DFT results

tetragonal YZrCu4Si4 (P4/mmm) was studied in DFT-r2SCAN, where its Y 4d projected DOS at the Fermi level (states/eV per Y atom) equals 0.46, its Zr 4d projected DOS at the Fermi level (states/eV per Zr atom) equals 0.71, its Cu 3d projected DOS at the Fermi level (states/eV per Cu atom) equals 0.060 and its Si 3p projected DOS at the Fermi level (states/eV per Si atom) equals 0.14. Within DFT-r2SCAN, trigonal ordered SrNi2Ge0.5Si0.5 (P-3m1) is found to have a Sr 4d projected DOS at the Fermi level (states/eV per Sr atom) of 0.31, a Ni 3d projected DOS at the Fermi level (states/eV per Ni atom) of 0.56, a Ge 4s projected DOS at the Fermi level (states/eV per Ge atom) of 0.023, a Ge 4p projected DOS at the Fermi level (states/eV per Ge atom) of 0.40 and a Si 3p projected DOS at the Fermi level (states/eV per Si atom) of 0.40. Within DFT-r2SCAN, Zr4InGeN2 (P-6m2) is found to have a Zr 4d projected DOS at the Fermi level (states/eV per Zr atom) of 0.61, an In 5s projected DOS at the Fermi level (states/eV per In atom) of 0.021, an In 5p projected DOS at the Fermi level (states/eV per In atom) of 0.19, a Ge 4s projected DOS at the Fermi level (states/eV per Ge atom) of 0.018, a Ge 4p projected DOS at the Fermi level (states/eV per Ge atom) of 0.29 and a N 2p projected DOS at the Fermi level (states/eV per N atom) of 0.066. VW7 (R-3m) was studied in DFT-r2SCAN, where its V 3d projected DOS at the Fermi level (states/eV per V atom) equals 0.54 and its W 5d projected DOS at the Fermi level (states/eV per W atom) equals 0.27.